First-principles data

When Rb2Zn2SbAs (P-6m2) is calculated with r2SCAN+rVV10, the unit cell volume is 182.6 Å³, the number of atoms in the cell is 6 and the volume per atom is 30.44 Å³.
We ran GGA-PBE on Ca3Cr4Ga4 (I-43m) and found that its unit cell volume is 456.5 Å³, its number of formula units Z is 2 and its volume per atom is 20.75 Å³.
When Cu4TeS3 (Pmn21) is calculated with r²SCAN, the unit cell volume is 301.8 Å³ and the number of formula units Z is 2.
We ran r2SCAN+SOC on Sc6PtTe2 (P-62m) and found that its unit cell volume is 199.7 Å³, its number of atoms in the cell is 9 and its volume per atom is 22.19 Å³.